Simulation summary

r2SCAN predicts that Y2IrPt3Si4 [P-4m2, No. 115] has an E_hull of 10 meV atom⁻¹, a cohesive energy (E_coh) of 6.28 eV/atom, a total DOS at the Fermi energy of 0.37 per eV per atom, an unenhanced Sommerfeld coefficient γ of 8.8 mJ/(mol K²), a density of 10.52 g cm⁻³ and a ΔH_f (incl. SOC) of -1.164 eV/atom. r2SCAN gives TaNi2Cu [I4/mmm, No. 139] an E_hull of 55 meV atom⁻¹, a cohesive energy (E_coh) of 5.48 eV/atom, a total DOS at the Fermi energy of 0.58 per eV per atom, an unenhanced Sommerfeld coefficient γ of 5.44 mJ/(mol K²), a density of 12.17 g cm⁻³ and a ΔH_f (incl. SOC) of -0.193 eV/atom. r2SCAN predicts that Ni7Cu [Fm-3m] has an E_hull of 28 meV atom⁻¹, a cohesive energy (E_coh) of 4.53 eV/atom, a total DOS at the Fermi energy of 1.11 per eV per atom, an unenhanced Sommerfeld coefficient γ of 20.96 mJ/(mol K²) and a density of 9.29 g cm⁻³. r2SCAN gives Sr2RhN2 [I4/mmm, No. 139] an E_hull of 62 meV atom⁻¹, a cohesive energy (E_coh) of 4.33 eV/atom, a total DOS at the Fermi energy of 0.61 per eV per atom, an unenhanced Sommerfeld coefficient γ of 7.20 mJ/(mol K²) and a density of 5.36 g cm⁻³.